r2SCAN+rVV10 predicts that K2AuAsS4 (space group P21/m, no. 11) has a mean K on-site force constant of 26 N/m, a mean Au on-site force constant of 129 N/m, a mean As on-site force constant of 324 N/m and a mean S on-site force constant of 135 N/m. TM predicts that cesium hexafluoroosmate(V) (space group R-3m, no. 166) has a maximum local spin moment of 2.213 μB. r²SCAN predicts that Ra(OH)Br (space group Pnma) has a number of 2p electrons per oxygen atom in filled states of 5.3, a DOS-weighted average of E − E_VBM over occupied O 2p states of -1.52 eV, a number of 1s electrons per hydrogen atom in filled states of 0.3, a DOS-weighted average of E − E_VBM over occupied H 1s states of -4.23 eV, a number of 4p electrons per bromine atom in filled states of 5.8 and a DOS-weighted average of E − E_VBM over occupied Br 4p states of -1.02 eV. r²SCAN predicts that Ni6SnTeSe (space group I4mm, no. 107) has a bulk modulus of 129 GPa. HSE gives Sr3TiVO7 (space group I4mm) a calculated Eg^dir of 2.37 eV. r²SCAN predicts that ordered CdS0.5Te0.5 (space group I-42d, no. 122) has a V/N of 30 Å³/atom. r²SCAN predicts that bismuth niobate (space group I41/a, no. 88) has a conduction-band effective mass of 1.20 m_e. r²SCAN predicts that PaPt3 (space group P63/mmc) has a ρ_calc of 18.84 g/cm3, an E_hull (compound itself excluded from the hull) of -77 meV/atom, a cohesive energy (E_coh) of 6.95 eV atom⁻¹ and a DOS at the Fermi level of 0.43 per eV per atom. PBEsol+DMFT predicts that HfTaV2O6 (space group R3) (remark: not the ground state) has a max. long-lived d moment (PM state) of 2.761 μB and a largest unscreened (instantaneous) d-shell local moment of 2.887 μB. r²SCAN gives BaPb2Te3 (space group P-3m1) a lowest optical phonon frequency at Γ (imaginary shown as negative) of 30.00 cm^-1. r2SCAN+U predicts that Li4Cu3AcF12 (space group Im-3) has an unsigned on-site spin magnetic moment (Cu, w/ SOC) of 0.55 μB and a net spin moment μS from a spin-orbit calculation of 1.99 μB per formula unit. r2SCAN+rVV10 shifted to the HSE06 gap gives RbKZn2AsP (space group P3m1, no. 156) a calculated energy difference ΔE (absorption onset minus band gap) of 0.06 eV, a direct absorption onset at α = 10 μm⁻¹ of 2.50 eV, a linear absorption coefficient (direct transitions, 589 nm) of 6.7 per μm and a photovoltaic efficiency limit of a 0.5 μm film from direct optical transitions of 29.8 %. r²SCAN gives SrAg2Ge2 (space group I4/mmm, no. 139) a number of 4d electrons per silver atom in filled states of 9.8, a centre of gravity of the occupied Ag 4d states with respect to the Fermi energy of -5.04 eV, a number of 4s electrons per germanium atom in filled states of 1.6, a centre of gravity of the occupied Ge 4s states with respect to the Fermi energy of -8.59 eV, a number of 4p electrons per germanium atom in filled states of 3.4 and a centre of gravity of the occupied Ge 4p states with respect to the Fermi energy of -2.65 eV. r2SCAN+rVV10 predicts that C11H9AgClN3S (space group P-1) has a principal EFG component Vzz at the Cl site of 7.80 ×10²¹ V/m², an electric field gradient asymmetry η at the chlorine nucleus of 0.28, a magnitude of e²qQ/h at the Cl site of 15.4 MHz and a Cl NQR frequency ν_NQR (highest line) of 7.81 MHz. HSE gives CuMgInTe3 (space group C2221, no. 20) a calculated electronic band gap of 1.5 eV. r²SCAN predicts that PtAu2Sn2Sb2 (space group C2/m, no. 12) has an interband contribution to ε2 at 0.5 eV of 75, an interband contribution to ε2 at 0.75 eV of 51, an interband contribution to ε2 at 1 eV of 44, an interband contribution to ε2 at 1.25 eV of 39, an interband contribution to ε2 at 1.5 eV of 32 and an interband contribution to ε2 at 2 eV of 24.